{"compound": "body-centered cubic potassium", "system": "-1% biaxial strain in the (001) plane", "method": "optPBE-vdW", "basal-plane resistivity scaling figure of merit (ρ0λ) [10⁻¹⁶ Ω m²]": 21.78, "bulk resistivity × MFP, c direction [10⁻¹⁶ Ω m²]": 21.87, "energy relative to the unstrained structure [meV atom⁻¹]": 0.191, "average in-plane normal stress (+ tensile, − compressive) [GPa]": -0.030}
{"compound": "AlCo₂Ge₂", "space_group": "P3̄m1", "method": "PBEsol", "basal-plane resistivity scaling figure of merit (ρ0λ) [10⁻¹⁶ Ω m²]": 13.65, "bulk resistivity × MFP, c direction [10⁻¹⁶ Ω m²]": 21.38, "Poisson's ratio (Hill)": 0.297, "longitudinal sound velocity vl (polycrystalline) [km s⁻¹]": 5.905, "transverse elastic wave velocity in the polycrystal [km s⁻¹]": 3.171, "Debye temperature from elastic constants [K]": 445.9}
{"compound": "In₂Rh", "space_group": "I4/mcm", "method": "r2SCAN", "remark": "doubtful", "basal-plane resistivity scaling figure of merit (ρ0λ) [10⁻¹⁶ Ω m²]": 9.298, "bulk resistivity × MFP, c direction [10⁻¹⁶ Ω m²]": 21.34, "Poisson's ratio (Hill)": 0.305, "longitudinal sound velocity vl (polycrystalline) [km s⁻¹]": 4.447, "transverse elastic wave velocity in the polycrystal [km s⁻¹]": 2.353, "Debye temperature from elastic constants [K]": 283.2}
{"compound": "Ti2IrN", "space_group": "R-3m", "method": "PBEsol", "basal-plane resistivity scaling figure of merit (ρ0λ) [10⁻¹⁶ Ω m²]": 6.296, "bulk resistivity × MFP, c direction [10⁻¹⁶ Ω m²]": 17.44, "Poisson's ratio (Hill)": 0.301, "longitudinal sound velocity vl (polycrystalline) [km s⁻¹]": 6.327, "transverse elastic wave velocity in the polycrystal [km s⁻¹]": 3.376, "Debye temperature from elastic constants [K]": 489.2}
{"compound": "ZnSr₃", "space_group": "P4/mmm", "method": "PBEsol", "basal-plane resistivity scaling figure of merit (ρ0λ) [10⁻¹⁶ Ω m²]": 24.23, "bulk resistivity × MFP, c direction [10⁻¹⁶ Ω m²]": 22.14}
{"compound": "GaZnIr₂", "space_group": "P4/mmm", "method": "r2SCAN", "basal-plane resistivity scaling figure of merit (ρ0λ) [10⁻¹⁶ Ω m²]": 10.95, "bulk resistivity × MFP, c direction [10⁻¹⁶ Ω m²]": 11.62}
{"compound": "Ni₂RhMgC", "space_group": "P4/mmm", "method": "PBEsol", "basal-plane resistivity scaling figure of merit (ρ0λ) [10⁻¹⁶ Ω m²]": 14.31, "bulk resistivity × MFP, c direction [10⁻¹⁶ Ω m²]": 8.759, "Poisson's ratio (Hill)": 0.320, "longitudinal sound velocity vl (polycrystalline) [km s⁻¹]": 6.506, "transverse elastic wave velocity in the polycrystal [km s⁻¹]": 3.346, "Debye temperature from elastic constants [K]": 494.6}
{"compound": "NiRu2", "space_group": "P-3m1", "system": "on the lattice of NiCu2", "method": "SG4", "basal-plane resistivity scaling figure of merit (ρ0λ) [10⁻¹⁶ Ω m²]": 3.568, "bulk resistivity × MFP, c direction [10⁻¹⁶ Ω m²]": 4.545}
{"compound": "La₂N", "space_group": "P4/mmm", "method": "r2SCAN", "basal-plane resistivity scaling figure of merit (ρ0λ) [10⁻¹⁶ Ω m²]": 10.51, "bulk resistivity × MFP, c direction [10⁻¹⁶ Ω m²]": 14.39}
{"compound": "RhCaSi", "space_group": "P4/nmm", "method": "PBEsol", "basal-plane resistivity scaling figure of merit (ρ0λ) [10⁻¹⁶ Ω m²]": 15.91, "bulk resistivity × MFP, c direction [10⁻¹⁶ Ω m²]": 17.30, "Poisson's ratio (Hill)": 0.228, "longitudinal sound velocity vl (polycrystalline) [km s⁻¹]": 5.432, "transverse elastic wave velocity in the polycrystal [km s⁻¹]": 3.223, "Debye temperature from elastic constants [K]": 397.4}
{"compound": "AlRh₃Ca₂", "space_group": "R3̄m", "method": "PBEsol", "basal-plane resistivity scaling figure of merit (ρ0λ) [10⁻¹⁶ Ω m²]": 17.14, "bulk resistivity × MFP, c direction [10⁻¹⁶ Ω m²]": 15.89, "Poisson's ratio (Hill)": 0.321, "longitudinal sound velocity vl (polycrystalline) [km s⁻¹]": 5.239, "transverse elastic wave velocity in the polycrystal [km s⁻¹]": 2.691, "Debye temperature from elastic constants [K]": 346.2}
{"compound": "Pd₂ZrP₂", "space_group": "P3̄m1", "method": "PBEsol", "basal-plane resistivity scaling figure of merit (ρ0λ) [10⁻¹⁶ Ω m²]": 9.666, "bulk resistivity × MFP, c direction [10⁻¹⁶ Ω m²]": 7.870, "Poisson's ratio (Hill)": 0.333, "longitudinal sound velocity vl (polycrystalline) [km s⁻¹]": 5.702, "transverse elastic wave velocity in the polycrystal [km s⁻¹]": 2.853, "Debye temperature from elastic constants [K]": 377.1}
{"compound": "Cu₂NiSc₃", "space_group": "P4/mmm", "method": "PBEsol", "basal-plane resistivity scaling figure of merit (ρ0λ) [10⁻¹⁶ Ω m²]": 8.217, "bulk resistivity × MFP, c direction [10⁻¹⁶ Ω m²]": 10.66, "Poisson's ratio (Hill)": 0.314, "longitudinal sound velocity vl (polycrystalline) [km s⁻¹]": 5.465, "transverse elastic wave velocity in the polycrystal [km s⁻¹]": 2.847, "Debye temperature from elastic constants [K]": 375.8}
{"compound": "D022 titanium trialuminide", "method": "PBEsol", "basal-plane resistivity scaling figure of merit (ρ0λ) [10⁻¹⁶ Ω m²]": 14.09, "bulk resistivity × MFP, c direction [10⁻¹⁶ Ω m²]": 15.17}